First-principles data

r²SCAN gives W₂BaP₂ [#139] a reflectance at a wavelength of 450 nm of 47 %, a reflectance at a wavelength of 550 nm of 44 %, a reflectance at a wavelength of 633 nm of 43 % and a reflectance at a wavelength of 650 nm of 44 %. PBEsol gives neutral Cᵢ in Fe₄VSc [#216] (supercell of 24 atoms) (remark: doubtful) an average DOS within approximately ±0.4 eV of the Fermi level of 1.111 states/eV per atom, a spin polarisation in the vicinity of the Fermi level of -11.72 %, a net μ_spin per cell of 17.62 Bohr magnetons and a max. atomic spin moment m_s of 1.692 Bohr magnetons. r2SCAN+D3(BJ)-ATM predicts that ZnLiPO₄ [#82] has a harmonic average of the effective mass of holes over crystal directions of 2.762 m_e. r²SCAN gives PuU₂N₃ [#71] an E_f of -1.54 eV/atom. r²SCAN gives amorphous W₈₀Mo₂₀ (remark: a learned potential made the glass; some cells are partly ordered; not converged) a Seebeck coefficient S at 300 K of 1.5 uV/K. r2SCAN+rVV10, against HSE06's band edges gives Ga_Ge in GeSCl₂ [#52] a position of the defect's donor level below E_CBM of 2.94 eV. r²SCAN predicts that Ca2ZnSnO5 [Cmc21] (at 600 K) has a median MFP of heat-carrying phonons of 3.9 nm, a median phonon group velocity (heat-carrying modes) of 2.7 km s⁻¹ and a median lifetime of heat-carrying phonons of 1.5 ps. r²SCAN predicts that Zn₁₁NiY [#2] has an average DOS within approximately ±0.4 eV of the Fermi level of 0.345 states/eV per atom. r²SCAN predicts that ordered Mg₀.₇₅Hg₀.₂₅Se [#215] (under biaxial strain of +1.6% in the (111) plane) has a lowest ω_opt(Γ) (< 0 if imaginary) of 42.43 cm-1, an isotropic average of the lattice thermal conductivity tensor at 300 K of 3.508 W/m·K, an in-plane (⊥ c) lattice thermal conductivity at 300 K of 3.511 W/m·K, a κ_L along the c axis at 300 K of 3.502 W/m·K and an average lattice thermal conductivity of the isotopically pure crystal at 300 K of 3.605 W/m·K. r²SCAN gives a (110) slab of Mn₄AgO₈ [#87] (terminated by a half layer of Ag over O) a mean in-plane tensile surface stress of -0.2 N/m. SevenNet-l3i5 (machine-learned potential) predicts that TiMgLi₂Se₄ [#82] has a V/N of 25.6 Å³ per atom. r2SCAN+rVV10 gives the Ir(111)/BaO(001) interface (remark: this method failed a lab check: a work of adhesion's change between two substrates) a work of separation W_sep of 1.09 J/m^2, a W_ad (capped at 2γ_metal) of 1.09 J/m^2 and a Young's contact angle of 129 deg. r2SCAN+rVV10 predicts that IrRhSr₂ [#8] has a density of states at the Fermi level with spin-orbit coupling of 0.77 per eV per atom. r²SCAN gives CuNi₃Co₂ [#123] a logarithmic volume derivative of the magnetic moment of 0.52 and a bulk modulus of 211 GPa. r2SCAN+rVV10 predicts that β-In₂CdSe₄ [#82] has an a-axis lattice thermal conductivity at 300 K (r2SCAN, phonon BTE) of 3.32 W/m·K, a κ_ph(300 K) parallel to b from the Peierls–Boltzmann equation at the r²SCAN level of 3.32 W/m·K, a lattice thermal conductivity along the c axis at 300 K (BTE, r2SCAN) of 4.27 W/m·K, a phonon MFP at 50% of cumulative κ_L at 300 K from the Boltzmann transport equation with r2SCAN of 58.4 nm, a lattice contribution to the thermal conductivity at 300 K (directional average, single isotope per element, r2SCAN + BTE) of 3.69 W/m·K and a Γ_4ph/Γ_total of heat-carrying phonons at 300 K (r2SCAN, BTE) of 13.9 %. r2SCAN and HSE06 predicts that Cr₃ScMg₂S₈ [#166] has an ion-clamped dielectric constant of 6.24, an ionic permittivity of 4.34, an optical refractive index of 2.50, a refractive index anisotropy (Δn) of 0.090, a below-gap reflectance of 0.183 and an α_el of 41.5 Å³ per formula unit. PBEsol predicts that a (100) slab of Ti₂HfSi₂ [#127] (3.4 Å thick) has a calculated band gap of 0.00 eV. PBEsol gives Y3Ru4Si12 [Cmce] a ħω_ph at 50% of cumulative ρ(77 K) of 19 meV. r2SCAN + spin-orbit coupling predicts that tetragonal PbO has a Seebeck coefficient S of the undoped material at 900 K of -531 uV/K. r²SCAN predicts that RhMn₂Si [#119] has an E_f of -0.49 eV/atom. HSE06 predicts that Rb_Sr (8-fold site) in Sr₂GeO₄ [#14] (site fraction 1/8) has a calculated widest gap in the density of states around E_F of 2.718 eV, a calculated E_gap (HOMO-LUMO) of 2.272 eV, a net μ_spin per cell of 1 Bohr magnetons and a max. atomic spin moment m_s of 0.449 Bohr magnetons. r2SCAN+rVV10 gives amorphous 60Ta₂O₅·40Nb₂O₅ (remark: a learned potential made the glass; this method failed its lab check; its conductivities tend to be low) an Allen–Feldman thermal conductivity κ_AF at 300 K of 0.711 W/m·K and a 300 K thermal diffusivity of 0.333 mm²/s. HSE06 gives C6H8BrN [Pnma] a calculated minimum vertical gap between the valence and conduction bands of 3.85 eV, a calculated SOC-corrected band gap of 3.74 eV and a calculated minimum direct band gap with spin-orbit coupling of 3.75 eV. PBEsol+D3 gives NaAgMgSnS4 [I-4] (remark: doubtful: it includes the strain energy of another functional's geometry) an E_f of -0.81 eV/atom.